Calculated properties

Ge4 O9 Sr1 (P321, #150) was studied in HSEsol, where its net moment per formula unit equals 0.00 μB.